When the aluminum chromium sulfide AlCr4S8 (F-43m) is calculated with r2SCAN, the absorptive part of the interband relative permittivity at 0.5 eV is 4.8, the absorptive part of the interband relative permittivity at 0.75 eV is 5.7, the absorptive part of the interband relative permittivity at 1 eV is 2.4, the absorptive part of the interband relative permittivity at 1.25 eV is 1.6, the absorptive part of the interband relative permittivity at 1.5 eV is 1.9 and the absorptive part of the interband relative permittivity at 2 eV is 4.4.
When Sc4RuGa3 (Pmm2) is calculated with r2SCAN, the absorptive part of the interband relative permittivity at 0.5 eV is 93, the absorptive part of the interband relative permittivity at 0.75 eV is 47, the absorptive part of the interband relative permittivity at 1 eV is 30, the absorptive part of the interband relative permittivity at 1.25 eV is 22, the absorptive part of the interband relative permittivity at 1.5 eV is 25 and the absorptive part of the interband relative permittivity at 2 eV is 17.
We ran r2SCAN on intermetallic Hf2RhZn (P4/mmm) and found that its absorptive part of the interband relative permittivity at 3 eV is 11 and its absorptive part of the interband relative permittivity at 5 eV is 11.
We ran r2SCAN on the titanium rhodium hydride Ti2Rh6H (Fm-3m) and found that its absorptive part of the interband relative permittivity at 0.5 eV is 11, its absorptive part of the interband relative permittivity at 0.75 eV is 41, its absorptive part of the interband relative permittivity at 1 eV is 45, its absorptive part of the interband relative permittivity at 1.25 eV is 36, its absorptive part of the interband relative permittivity at 1.5 eV is 40 and its absorptive part of the interband relative permittivity at 2 eV is 46.
We ran r2SCAN on intermetallic HfZr2Al (P4/mmm) and found that its absorptive part of the interband relative permittivity at 0.5 eV is 31, its absorptive part of the interband relative permittivity at 0.75 eV is 43, its absorptive part of the interband relative permittivity at 1 eV is 35, its absorptive part of the interband relative permittivity at 1.25 eV is 34, its absorptive part of the interband relative permittivity at 1.5 eV is 29 and its absorptive part of the interband relative permittivity at 2 eV is 23.
We ran r2SCAN on intermetallic MgIrSn4 (I4/mcm) and found that its absorptive part of the interband relative permittivity at 3 eV is 22 and its absorptive part of the interband relative permittivity at 5 eV is 9.5.
We ran r2SCAN on intermetallic Sr7La (Fm-3m) and found that its absorptive part of the interband relative permittivity at 3 eV is 2.2 and its absorptive part of the interband relative permittivity at 5 eV is 2.5.
We ran r2SCAN on the erbium aluminum germanide ErAlGe (Cmcm) and found that its absorptive part of the interband relative permittivity at 3 eV is 19 and its absorptive part of the interband relative permittivity at 5 eV is 11.